First-principles data

1. FeCu4S4 (I-42m): LDA net magnetic moment 0.4 μB per atom